Formula & Space group & Theory & Result \\
\hline
tetragonal ordered Mg0.5Zn0.5Te & I-42d & r2SCAN+rVV10 & hole eff. mass (ab plane) 0.70 m_e; mh* along c 0.68 m_e \\
NiBr2F8 & P-1 & r2SCAN+rVV10 & effective hole mass along a direction tilted 12° from the c axis 44 m_e \\
monoclinic TlTaS4 & C2/c & r2SCAN+rVV10 & m* of holes at 3° from the normal to (001) 0.91 m_e; hole effective mass mh* at 3° from [100] 1.1 m_e; mh* (∥ b) 1.8 m_e \\
trigonal NiPdNpO6 & P-31c & r2SCAN+U & hole eff. mass (ab plane) 14 m_e; mh* along c 6.9 m_e \\
LiCrP2O7 & P21 & r2SCAN+U & hole effective mass mh* at 2° from [100] 3.0 m_e; mh* (∥ b) 7.5 m_e; m* of holes at 2° from the normal to (001) 27 m_e \\
monoclinic Na3WF7 & Cm & r2SCAN+U & effective hole mass along a direction tilted 13° from the c axis 31 m_e; mh* (∥ b) 32 m_e \\
trigonal TlPbScCl6 & P-31c & r2SCAN+rVV10 & hole eff. mass (ab plane) 1.1 m_e; mh* along c 3.4 m_e \\
monoclinic LiDyW2O8 & P2/c & r²SCAN & mh* (∥ b) 2.4 m_e; hole mass 12° off [10−1] 2.9 m_e; hole mass 31° off [101] 9.1 m_e \\
trigonal W3Te4Se2 & P3m1 & r2SCAN+rVV10 & hole eff. mass (ab plane) 0.52 m_e \\
orthorhombic ZnH2SBr2 & Cmc2_1 & r2SCAN+rVV10 & mh* along c 0.67 m_e; mh* (∥ b) 8.6 m_e; mh* (∥ a) 11 m_e \\
monoclinic Mn(H2PO4)2·2H2O & P2_1/c & r2SCAN+U+rVV10 & hole effective mass mh* at 2° from [100] 9.9 m_e \\
monoclinic InRhF6 & C2/m & r2SCAN+rVV10 & hole mass 13° off [10−1] 5.6 m_e; hole mass 14° off [101] 13 m_e \\
rhombohedral KTbS2 & R-3m & r2SCAN+rVV10 & hole eff. mass (ab plane) 0.61 m_e; mh* along c 3.6 m_e \\
Tl3BiNp2O9 & P-3m1 & r²SCAN & hole eff. mass (ab plane) 3.7 m_e; mh* along c 1.2 m_e \\
orthorhombic Sr2Al6O11 & Pnnm & r²SCAN & mh* (∥ a) 4.6 m_e; mh* along c 49 m_e \\
ThP2S6 & P42/m & r2SCAN+rVV10 & hole eff. mass (ab plane) 2.3 m_e; mh* along c 6.3 m_e \\
KAlO2 & Pbca & r²SCAN & mh* (∥ b) 4.3 m_e; mh* along c 6.6 m_e; mh* (∥ a) 12 m_e \\
CaMg5Sb4 & P-3m1 & r2SCAN+rVV10 & hole eff. mass (ab plane) 0.86 m_e; mh* along c 0.13 m_e \\
orthorhombic Ba2TaO3N & Cmcm & r²SCAN & mh* along c 0.27 m_e; mh* (∥ b) 0.69 m_e \\
monoclinic C9H18S2Te & P2_1 & r2SCAN+rVV10 & mh* (∥ b) 3.2 m_e; mh* (∥ a) 5.0 m_e \\
orthorhombic Tl2AgBr2Cl2 & Pmm2 & r2SCAN+rVV10 & mh* (∥ a) 0.44 m_e; mh* along c 0.61 m_e; mh* (∥ b) 0.61 m_e \\
C18H10Ca2CuO14 & P-1 & r2SCAN+rVV10 & hole mass 13° off [1−10] 10 m_e; m* of holes at 19° from the normal to (001) 27 m_e \\
hexagonal PbCd2Ni6Te3O18 & P6_3/m & r2SCAN+U & hole eff. mass (ab plane) 36 m_e; mh* along c 4.6 m_e \\
monoclinic CH4LiO3P & P2_1/c & r2SCAN+rVV10 & mh* (∥ b) 2.3 m_e; mh* along c 6.5 m_e \\
zircosulfate (Zr(SO4)2·4H2O) & - & r2SCAN+rVV10 & mh* along c 5.6 m_e; mh* (∥ b) 6.6 m_e; mh* (∥ a) 7.5 m_e \\
monoclinic FeSb3(PO4)4 & Pm & r2SCAN+U & mh* (∥ b) 0.58 m_e; hole effective mass mh* at 2° from [100] 4.1 m_e; m* of holes at 2° from the normal to (001) 44 m_e \\
monoclinic RbLiRe2O8 & C2/m & r²SCAN & mh* (∥ b) 3.4 m_e \\
monoclinic KFe3(HAsO4)2(AsO4)2 & C2/c & r2SCAN+U & effective hole mass along a direction tilted 7° from the c axis 9.1 m_e; mh* (∥ b) 17 m_e; hole effective mass mh* at 7° from the (100) normal 49 m_e \\
monoclinic Cu2NiF6 & C2/m & r2SCAN+U & hole mass 8° off [10−1] 1.4 m_e; mh* (∥ b) 4.4 m_e; hole mass 3° off [101] 13 m_e \\
ErCuS2 & Pnma & r²SCAN & mh* (∥ b) 0.71 m_e; mh* along c 1.4 m_e; mh* (∥ a) 2.1 m_e \\
Cs4B9S9 & P-1 & r²SCAN & hole mass 6° off [101] 4.8 m_e; effective mass of holes at 7° to the ac-plane normal 28 m_e \\
Rb2Te3 & Pnma & r2SCAN+rVV10 & mh* (∥ a) 0.97 m_e; mh* along c 1.1 m_e; mh* (∥ b) 7.4 m_e \\